First-principles data

Formula  Symmetry  System  Functional  Remark  Result
Mn1 Pt2 Se6  C2/m  -  HSE  -  computed energy band gap 0.70 eV
non-crystalline Al–N–O (42.9 at.% Al, 14.3 at.% N and 42.9 at.% O)  -  holes trapped by the film itself  HSE  this method failed its lab check in oxides; a learned potential made the glass  site-to-site standard deviation of the ε(+2/+1) transition level relative to the valence band maximum 0.56 eV; site-to-site standard deviation of the ε(+1/0) transition level relative to the valence band maximum 0.38 eV; site-to-site standard deviation of the ε(+2/0) transition level relative to the valence band maximum 0.41 eV
Ba6 Cu3 N5  P4_2mc  -  r²SCAN  -  Cu–N nearest-neighbor distance 1.85 Å; Ba–N nearest-neighbor distance 2.71 Å
trigonal lanthanum oxide (01-11) with a tantalum diboride (10-11) overlayer  -  -  r2SCAN+rVV10  this method failed a lab check: work of separation  work of separation 1.26 J/m^2
MnFe3Ga  P21/m  (11-1) surface  r²SCAN  -  work function 3.82 eV
amorphous Si0.7Y0.3O1.85 on GaN  -  -  r2SCAN with hybrid band edges  a learned potential made the glass  valence band offset (barrier for holes from the semiconductor into the insulator) 1.406 eV
In4Sn3O12  P1  -  r²SCAN  -  elastic stiffness C44 82.4 GPa; elastic stiffness C55 82.5 GPa; elastic stiffness C66 87.2 GPa; elastic stiffness C14 -12.4 GPa; elastic stiffness C15 -2.3 GPa; elastic stiffness C16 20.0 GPa
Ho1 Pt1  Cmcm  -  r²SCAN  -  cell volume per atom 21.6 Å³ per atom
non-crystalline AlSiHfOxNy (Al:Si:Hf = 61:30:9, O:N = 51:49)  -  -  r2SCAN+rVV10  a learned potential made the glass  mass per unit volume 3.779 g/cm3; Young's modulus of elasticity 172.748 GPa; ⟨CN_cation⟩ 4.329; mean nearest-neighbour bond distance 1.844 Å; formation energy -2.190 eV atom⁻¹
Al1 Fe1 S7 Sm3  P6_3  -  r²SCAN  -  average spin moment per Fe atom including induced moments 3.89 Bohr magnetons
Cu1 Ti6 Zn1  P4/mmm  -  r²SCAN  -  enthalpy of formation -0.04 eV atom⁻¹
Ba1 O2 Sn1  P2_1/c  -  r²SCAN  -  high-frequency dielectric constant 5.07; lattice contribution to the permittivity ε_latt 11.6; refractive index 2.25; optical birefringence 0.112; normal-incidence reflectance below the band gap 0.148; electronic part of the polarisability (α_el) 10.9 Å³ per formula unit